First-principles data

formula  symmetry  functional  remark  result
rhombohedral yttrium(III) oxide  R-3c, rhombohedral  LDA (VWN)  doubtful: it includes the strain energy of another functional's geometry  relative energy E_rel (reference: Ia-3 structure) 51.15 meV atom⁻¹
orthorhombic SBT  Aea2, orthorhombic  r2SCAN  -  m*_DOS (electrons) 1.1 m0; Nc at 300 K 2.9e+19 per cm³; energy separation to the next conduction band 0.10 eV; valence-band hole effective mass 3.3 m0; density-of-states mass md* for holes 8.5 m0; effective density of states at the valence band edge at 300 K 6.2e+20 per cm³